formula; space group; theory; result
hexagonal InAlSe3; P61, no. 169; HSE06+D3; "cell volume V 760.5 Å³; number of formula units Z 6"
trigonal LiZrCuP2; P3m1, no. 156; PBE; "conventional cell volume 79.55 Å³; number of atoms in the cell 5; volume per atom 15.91 Å³"
cubic KNa2As; Fm-3m, no. 225; PBEsol; unit cell volume (16 atoms) 393.6 Å³
monoclinic In2BiSbO4; P2/m, no. 10; r²SCAN; "unit cell volume 130.7 Å³; number of atoms in the cell 8"
WOI4; I4/m; r²SCAN; unit cell volume (12 atoms) 394.3 Å³
Ba4Bi2O; I4/mmm; HSE12+SOC; cell volume (14 atoms) 520.9 Å³
rhombohedral Ti2Ru3Sb2; R3m, no. 160; r²SCAN; unit cell volume (hexagonal axes, 21 atoms) 352.6 Å³
cubic Nb4C3N; Pm-3m, no. 221; PBEsol; volume of the conventional unit cell (Z = 1) 86.94 Å³